{"compound": "tetragonal Ba1 Co1 Ga6", "space_group": "P4/mmm, no. 123", "method": "HISS", "near-Fermi-level density of states (DOS, window half-width ≈ 0.4 eV) [states/eV per atom]": 0.311, "Hill shear modulus [GPa]": 42.89, "Young's modulus E in the Hill approximation [GPa]": 108.4, "elastic stiffness constant C11 [GPa]": 139.0, "elastic stiffness constant C12 [GPa]": 35.53, "elastic stiffness constant C13 [GPa]": 50.69}
{"compound": "MoPdB2", "space_group": "Pnma", "method": "DFT-PBEsol", "near-Fermi-level density of states (DOS, window half-width ≈ 0.4 eV) [states/eV per atom]": 0.254}